Computed values

According to r²SCAN+rVV10, Ba2NiRhSi2 [P-4m2] has an electric field gradient (EFG) V_zz at barium nuclei of -10.8 ×10²¹ V/m², an asymmetry parameter η of the Ba EFG tensor of 0.01, an unsigned quadrupole coupling constant (QCC) of Ba of 61.4 MHz, a highest Ba NQR frequency of 30.7 MHz, an electric field gradient (EFG) V_zz at nickel nuclei of -1.22 ×10²¹ V/m² and an asymmetry parameter η of the Ni EFG tensor of 0.00. At the r²SCAN level, maghrebite (MgAl2(AsO4)2(OH)2·8H2O) shows an electric field gradient (EFG) V_zz at magnesium nuclei of 0.42 ×10²¹ V/m², an asymmetry parameter η of the Mg EFG tensor of 0.61, an unsigned quadrupole coupling constant (QCC) of Mg of 2.04 MHz, a highest Mg NQR frequency of 0.575 MHz, an electric field gradient (EFG) V_zz at arsenic nuclei of -2.57 ×10²¹ V/m² and an asymmetry parameter η of the As EFG tensor of 0.24. At the r²SCAN+U level, MnAlF5 [Cmcm] shows an electric field gradient (EFG) V_zz at manganese nuclei of -5.85 ×10²¹ V/m², an asymmetry parameter η of the Mn EFG tensor of 0.97, an unsigned quadrupole coupling constant (QCC) of Mn of 46.7 MHz, a highest Mn NQR frequency of 12.4 MHz, an electric field gradient (EFG) V_zz at aluminum nuclei of 0.97 ×10²¹ V/m² and an asymmetry parameter η of the Al EFG tensor of 0.06. At the r²SCAN level, NbVCrRu [P4mm] shows an electric field gradient (EFG) V_zz at niobium nuclei of 0.68 ×10²¹ V/m², an asymmetry parameter η of the Nb EFG tensor of 0.00, an unsigned quadrupole coupling constant (QCC) of Nb of 5.27 MHz, a highest Nb NQR frequency of 0.879 MHz, an electric field gradient (EFG) V_zz at vanadium nuclei of -1.07 ×10²¹ V/m² and an asymmetry parameter η of the V EFG tensor of 0.00. At the r²SCAN level, Ce2PS [I41/amd] shows an electric field gradient (EFG) V_zz at phosphorus nuclei of -0.53 ×10²¹ V/m², an asymmetry parameter η of the P EFG tensor of 0.00, an electric field gradient (EFG) V_zz at sulfur nuclei of 0.43 ×10²¹ V/m², an asymmetry parameter η of the S EFG tensor of 0.00, an unsigned quadrupole coupling constant (QCC) of S of 0.716 MHz and a highest S NQR frequency of 0.358 MHz. At the r²SCAN level, MnPtGa [P-6m2] shows an electric field gradient (EFG) V_zz at gallium nuclei of 14.4 ×10²¹ V/m², an asymmetry parameter η of the Ga EFG tensor of 0.00, an unsigned quadrupole coupling constant (QCC) of Ga of 59.5 MHz and a highest Ga NQR frequency of 29.8 MHz. According to r²SCAN, Ba8SrGa2 [C2/m] has an electric field gradient (EFG) V_zz at strontium nuclei of 2.30 ×10²¹ V/m², an asymmetry parameter η of the Sr EFG tensor of 0.93, an unsigned quadrupole coupling constant (QCC) of Sr of 17.0 MHz, a highest Sr NQR frequency of 2.62 MHz, an electric field gradient (EFG) V_zz at gallium nuclei of 4.60 ×10²¹ V/m² and an asymmetry parameter η of the Ga EFG tensor of 0.91. According to r²SCAN, Ir2AlB2 [I4/mmm] has an electric field gradient (EFG) V_zz at aluminum nuclei of 0.70 ×10²¹ V/m², an asymmetry parameter η of the Al EFG tensor of 0.00, an unsigned quadrupole coupling constant (QCC) of Al of 2.49 MHz, a highest Al NQR frequency of 0.747 MHz, an electric field gradient (EFG) V_zz at boron nuclei of -1.19 ×10²¹ V/m² and an asymmetry parameter η of the B EFG tensor of 0.00. According to r²SCAN, Ti6MoRh5 [Cmmm] has an electric field gradient (EFG) V_zz at molybdenum nuclei of -0.16 ×10²¹ V/m², an asymmetry parameter η of the Mo EFG tensor of 0.97, an unsigned quadrupole coupling constant (QCC) of Mo of 0.084 MHz and a highest Mo NQR frequency of 0.022 MHz. At the r²SCAN+U level, CuP2TeO8 [P2_1/m] shows an electric field gradient (EFG) V_zz at copper nuclei of -15.4 ×10²¹ V/m², an asymmetry parameter η of the Cu EFG tensor of 0.36, an unsigned quadrupole coupling constant (QCC) of Cu of 81.9 MHz, a highest Cu NQR frequency of 41.8 MHz, an electric field gradient (EFG) V_zz at tellurium nuclei of -41.5 ×10²¹ V/m² and an asymmetry parameter η of the Te EFG tensor of 0.24. According to r²SCAN, Pt2RhGe [Fmmm] has an electric field gradient (EFG) V_zz at rhodium nuclei of -3.70 ×10²¹ V/m², an electric field gradient (EFG) V_zz at germanium nuclei of -8.15 ×10²¹ V/m², an asymmetry parameter η of the Ge EFG tensor of 0.37, an unsigned quadrupole coupling constant (QCC) of Ge of 38.6 MHz and a highest Ge NQR frequency of 6.36 MHz. According to r²SCAN+rVV10, Na2MgSnSe4 [C2] has an electric field gradient (EFG) V_zz at magnesium nuclei of -1.72 ×10²¹ V/m², an asymmetry parameter η of the Mg EFG tensor of 0.96, an unsigned quadrupole coupling constant (QCC) of Mg of 8.29 MHz, a highest Mg NQR frequency of 2.20 MHz, an electric field gradient (EFG) V_zz at tin nuclei of 6.46 ×10²¹ V/m² and an asymmetry parameter η of the Sn EFG tensor of 0.32. According to r²SCAN, cesium iodate [R3m] has an electric field gradient (EFG) V_zz at cesium nuclei of 1.10 ×10²¹ V/m², an asymmetry parameter η of the Cs EFG tensor of 0.00, an unsigned quadrupole coupling constant (QCC) of Cs of 0.091 MHz, a highest Cs NQR frequency of 0.020 MHz, an electric field gradient (EFG) V_zz at iodine nuclei of -52.5 ×10²¹ V/m² and an asymmetry parameter η of the I EFG tensor of 0.00. At the r²SCAN level, Y5Sc4Ir4 [I4/m] shows an electric field gradient (EFG) V_zz at scandium nuclei of 3.78 ×10²¹ V/m², an asymmetry parameter η of the Sc EFG tensor of 0.43, an unsigned quadrupole coupling constant (QCC) of Sc of 20.1 MHz and a highest Sc NQR frequency of 4.23 MHz. At the r²SCAN level, Sc4InSnN [Cmcm] shows an electric field gradient (EFG) V_zz at nitrogen nuclei of 2.12 ×10²¹ V/m², an asymmetry parameter η of the N EFG tensor of 0.01, an unsigned quadrupole coupling constant (QCC) of N of 1.05 MHz and a highest N NQR frequency of 0.786 MHz. At the r²SCAN level, La3Co7Al2 [R-3m] shows an electric field gradient (EFG) V_zz at aluminum nuclei of -2.12 ×10²¹ V/m², an asymmetry parameter η of the Al EFG tensor of 0.00, an unsigned quadrupole coupling constant (QCC) of Al of 7.50 MHz and a highest Al NQR frequency of 2.25 MHz.